Task: estimate the r2SCAN meta-GGA result for NbInF6 [R-3m, no. 166].
Answer: mean Bader basin volume (In) 28.2 Å³, mean Bader basin volume (Nb) 8.5 Å³ and mean Bader basin volume (F) 16.3 Å³

Task: estimate the r2SCAN+rVV10 result for InNbO4(010) with a NaF(100) overlayer.
Answer: work of separation 0.597 J/m², shortest distance across 2.26 Å and interface dipole -1.82 eV

Q: What does BEEF-vdW give for Br_Se in Hf5Se4 [I4/m, no. 87] (1 out of 12)?
A: The density of states within about 0.4 eV of the Fermi level is 0.473 states/eV per atom.

Q: What does r2SCAN+rVV10 give for the (10-11) surface of BiPd [P63/mmc, no. 194]?
A: The work function is 4.46 eV.

Task: estimate the r2SCAN+rVV10 result for Ba3As2P [P-62m, no. 189].
Answer: mean phonon frequency (Ba) 87 cm-1, mean phonon frequency (As) 125 cm-1 and mean phonon frequency (P) 203 cm-1

Task: estimate the r2SCAN meta-GGA result for Cu3SmPb2Sr2O8 [P4/mmm, no. 123].
Answer: electron density of states mass 1.5 m_e, effective density of conduction states at 300 K 4.4e+19 per cm³, distance to the next conduction band of its spin 0.00 eV, hole mass 0.60 m_e, hole density of states mass 2.7 m_e and effective density of valence states at 300 K 1.1e+20 per cm³

Task: estimate the r2SCAN+D3(BJ)-ATM result for 2H-ScCuO2 [P63/mmc].
Answer: lowest optical phonon at the zone centre (negative if imaginary) 50.69 cm⁻¹, mean electronic relative permittivity 5.520, long-wavelength refractive index (mean over directions) 2.349 and birefringence (extraordinary less ordinary index) -0.190

Q: What does PET-MAD-S 1.6+D3(BJ) (machine-learned potential) give for ordered InAs0.6Sb0.4 [R3m, no. 160]?
A: The volume is 30.4 Å³ per atom.

Task: estimate the r2SCAN meta-GGA result for Ni5Li11Ge4O17F3 [P-1, no. 2].
Answer: largest atomic moment 1.62 μB, magnetisation 0.00 T and lead of parallel spins over the best other order -82 meV per magnetic atom

Task: estimate the SCAN+rVV10 result for Zn4MnZr [F-43m, no. 216] (remark: doubtful: it includes the strain energy of another functional's geometry).
Answer: formation energy -0.21 eV per atom

Task: estimate the r2SCAN+rVV10 result for Ba5P2O2 [Ima2, no. 46].
Answer: energy above hull 20 meV/atom, cohesive energy 4.61 eV/atom and density 4.69 g/cm³

Q: What does r2SCAN meta-GGA give for PdNb3Ti2 [P-1, no. 2]?
A: The elastic constant (C44) is 42.5 GPa, the elastic constant (C55) is 48.0 GPa, the elastic constant (C66) is 52.8 GPa, the elastic constant (C14) is -0.1 GPa, the elastic constant (C15) is -1.2 GPa and the elastic constant (C16) is -3.4 GPa.

Q: What does r2SCAN+rVV10 give for CuRbTeBr6 [C2, no. 5]?
A: The electron density of states mass is 6.1 m_e, the effective density of conduction states at 300 K is 3.8e+20 per cm³, the distance to the next conduction band is 0.09 eV, the hole mass is 13 m_e, the hole density of states mass is 16 m_e and the effective density of valence states at 300 K is 1.7e+21 per cm³.

Q: What does r2SCAN+SOC give for p-type conduction in calcium metagermanate perovskite [Pnma, no. 62]?
A: The Seebeck coefficient at 600 K (doping 1e+18 per cm³) is 784 μV/K, the Seebeck coefficient at 600 K (doping 1e+19 per cm³) is 586 μV/K, the Seebeck coefficient at 600 K (doping 1e+20 per cm³) is 389 μV/K and the Seebeck coefficient at 600 K (doping 1e+21 per cm³) is 204 μV/K.

Q: What does DFT (PBEsol) give for CoZrSi [Pnma, no. 62]?
A: The volume is 14.4 Å³ per atom.

Task: estimate the r2SCAN+rVV10 result for IrTeSe4 [C2/m, no. 12].
Answer: field gradient Vzz (Te) 11.5 ×10²¹ V/m² and field gradient's asymmetry (Te) 0.23

Q: What does r2SCAN meta-GGA give for BaAl2B2O7 [R32] (on the lattice of BaSb2B2O7)?
A: The mean distance to the nearest neighbour is 1.611 Å and the mean distance from the Al site to its 3 nearest neighbours is 1.689 Å.

Task: estimate the r2SCAN+U+rVV10 result for PuCu3Rb4Cl12 [Fmmm, no. 69].
Answer: volume 25.3 Å³ per atom

Task: estimate the r2SCAN+rVV10 result for Co(NH3)3(CN)3 [R-3, no. 148].
Answer: computed band gap 3.70 eV

Task: estimate the TPSS result for Ti substituting for Al in Sr3Al2P4 [C2/c] (25% Ti).
Answer: computed widest gap near the Fermi level 1.089 eV and computed gap between filled and empty levels 0.000 eV

Q: What does r2SCAN meta-GGA give for SnIn4Mg3 [C2/m, no. 12]?
A: The mean Bader charge (Mg) is 1.42 e, the mean Bader charge (In) is -0.68 e and the mean Bader charge (Sn) is -1.54 e.

Q: What does r2SCAN+U give for Ni3AgBa2F12 [C2/m, no. 12] (remark: has imaginary modes)?
A: The most imaginary phonon frequency is -69 cm-1, the highest phonon frequency is 574 cm-1 and the highest longitudinal phonon frequency at gamma is 574 cm-1.

Task: estimate the r2SCAN meta-GGA result for CoSr2TeSe5 [Pnma, no. 62].
Answer: density 5.15 g/cm³, energy above competing phases 82 meV/atom and cohesive energy 3.67 eV/atom

Q: What does DFT (PBEsol) give for Cu4Au4Ge [I4/mmm, no. 139] (remark: without LO-TO splitting)?
A: The highest zone-center phonon frequency is 187 cm⁻¹.